- ReSSe [P-3m1, trigonal]: r2SCAN+D3(BJ) unit-cell volume (6 atoms) 112.3 Å³
- InS [Immm]: r2SCAN+rVV10 cell volume V 207.7 Å³, number of atoms in the cell 8
- cubic double perovskite Cs$_{2}$InSbBr$_{6}$: r2SCAN unit-cell volume (40 atoms) 1590 Å³
- HfNb$_{2}$ [P-6m2, hexagonal]: rev-vdW-DF2 volume of the conventional unit cell (Z = 1) 58.04 Å³